Calculated properties

r²SCAN predicts that ordered LaGa₀.₅Al₀.₅ (Amm2, orthorhombic) has an absorption cross section per unit volume of a small sphere in water from 400 to 700 nm of 19 μm²/μm³ and an absorption cross section per unit volume of a small sphere in water from 700 to 1350 nm of 6.1 μm²/μm³.
r²SCAN gives the Nb-Pd-Au compound NbPd₆Au₅ (Cmmm, orthorhombic) an absorption cross section per unit volume of a small sphere in water from 400 to 700 nm of 12 μm²/μm³ and an absorption cross section per unit volume of a small sphere in water from 700 to 1350 nm of 3.3 μm²/μm³.
r²SCAN predicts that the Ba-Sc-Pd-Ga compound BaScPd₂Ga₂ (P-3m1, trigonal) has an absorption cross section per unit volume of a small sphere in water from 400 to 700 nm of 26 μm²/μm³ and an absorption cross section per unit volume of a small sphere in water from 700 to 1350 nm of 5.4 μm²/μm³.
r²SCAN+rVV10 predicts that Ti2IrS6 (C2/m) has an absorption cross section per unit volume of a small sphere in water from 400 to 700 nm of 10 μm²/μm³ and an absorption cross section per unit volume of a small sphere in water from 700 to 1350 nm of 5.4 μm²/μm³.
r²SCAN predicts that the chromium iron arsenide CrFeAs (F-43m, cubic) has an absorption cross section per unit volume of a small sphere in water from 400 to 700 nm of 12 μm²/μm³ and an absorption cross section per unit volume of a small sphere in water from 700 to 1350 nm of 6.7 μm²/μm³.
r²SCAN predicts that the Mg-Cu-Bi compound Mg₁₄CuBi (P-6m2, hexagonal) has an absorption cross section per unit volume of a small sphere in water from 400 to 700 nm of 7.1 μm²/μm³ and an absorption cross section per unit volume of a small sphere in water from 700 to 1350 nm of 1.8 μm²/μm³.
r²SCAN predicts that the Li-Tl compound Li₅Tl₂ (R-3m, rhombohedral) has an absorption cross section per unit volume of a small sphere in water from 400 to 700 nm of 32 μm²/μm³ and an absorption cross section per unit volume of a small sphere in water from 700 to 1350 nm of 4.5 μm²/μm³.
r²SCAN predicts that the indium hafnium sulfide InHfS₂ (R3m, rhombohedral) has an absorption cross section per unit volume of a small sphere in water from 400 to 700 nm of 18 μm²/μm³ and an absorption cross section per unit volume of a small sphere in water from 700 to 1350 nm of 8.7 μm²/μm³.
r²SCAN gives the V-Cr-Co compound V₈Cr₂Co (C2/m, monoclinic) an absorption cross section per unit volume of a small sphere in water from 400 to 700 nm of 10 μm²/μm³ and an absorption cross section per unit volume of a small sphere in water from 700 to 1350 nm of 3.2 μm²/μm³.
r²SCAN+rVV10 predicts that AuSn5Se4 (I4/mmm) has an absorption cross section per unit volume of a small sphere in water from 400 to 700 nm of 11 μm²/μm³ and an absorption cross section per unit volume of a small sphere in water from 700 to 1350 nm of 3.6 μm²/μm³.
r²SCAN predicts that the strontium magnesium rhodium germanide Sr₂MgRh₄Ge₃ (P-4m2, tetragonal) has an absorption cross section per unit volume of a small sphere in water from 400 to 700 nm of 21 μm²/μm³ and an absorption cross section per unit volume of a small sphere in water from 700 to 1350 nm of 5.6 μm²/μm³.
r²SCAN predicts that Na2CoTe2F (P-3m1) has an absorption cross section per unit volume of a small sphere in water from 400 to 700 nm of 18 μm²/μm³ and an absorption cross section per unit volume of a small sphere in water from 700 to 1350 nm of 3.9 μm²/μm³.
r²SCAN gives the Sr-Co-Pd-Al compound SrCoPdAl₅ (Imm2, orthorhombic) an absorption cross section per unit volume of a small sphere in water from 400 to 700 nm of 18 μm²/μm³ and an absorption cross section per unit volume of a small sphere in water from 700 to 1350 nm of 6.5 μm²/μm³.
r²SCAN predicts that the Sc-Cu-Ga compound ScCu₂Ga (P6₃/mmc, hexagonal) has an absorption cross section per unit volume of a small sphere in water from 400 to 700 nm of 16 μm²/μm³ and an absorption cross section per unit volume of a small sphere in water from 700 to 1350 nm of 8.9 μm²/μm³.
r²SCAN predicts that the Ca-Pt-Ag compound Ca₅PtAg₄ (P4/mmm, tetragonal) has an absorption cross section per unit volume of a small sphere in water from 400 to 700 nm of 44 μm²/μm³ and an absorption cross section per unit volume of a small sphere in water from 700 to 1350 nm of 6.8 μm²/μm³.
r²SCAN gives the La-Mg-Cu compound LaMg₇Cu₅ (Imm2, orthorhombic) an absorption cross section per unit volume of a small sphere in water from 400 to 700 nm of 22 μm²/μm³ and an absorption cross section per unit volume of a small sphere in water from 700 to 1350 nm of 3.3 μm²/μm³.